DFT results

Calculations on Ti4VC4 (C2/m) (spin-orbit: if heavy) with r2SCAN with the coupling to phonons yield a linear specific heat coefficient γel (r2SCAN, incl. any SOC correction) of 8.81 mJ/(mol K²). Calculations on Be4AgCu5 (P4mm) (spin-orbit: if heavy) with r2SCAN with the coupling to phonons yield a linear specific heat coefficient γel (r2SCAN, incl. any SOC correction) of 7.05 mJ/(mol K²).